| compound | space group | case | method | VBM depth below vacuum [eV] |
|---|---|---|---|---|
| dolomite CaMg(CO3)2 | R-3 | (0001) surface, ending in half a plane of Ca over CO3, from the bulk band edges | r2SCAN | 6.13 |